According to DFT-r2SCAN, MnRuIrGe [F-43m] has a Mn 3d orbital occupancy per atom of 5.6, an occupied Mn 3d band center relative to the Fermi level of -2.99 eV, a Ru 4d orbital occupancy per atom of 7.6, an occupied Ru 4d band center relative to the Fermi level of -2.74 eV, an Ir 5d orbital occupancy per atom of 8.1 and an occupied Ir 5d band center relative to the Fermi level of -3.57 eV.

At the DFT-r2SCAN level, YbPd2Si2 [I4/mmm] shows a mean atomic volume of 17.0 Å³ per atom.

At the r2SCAN+rVV10 level, orthorhombic bismuth vanadate (010) covered by Ti2AlC(0001) shows a shortest film–substrate distance of 1.92 Å and an interface dipole potential of -0.06 eV.

According to HSE12s, TmZnSn2 [P4/nmm] has a density of states within about 0.2 eV of the Fermi energy of 0.376 states/eV per atom, a spin polarization near E_F of -0.64 % and a max. atomic spin moment m_s of 1.065 μ_B.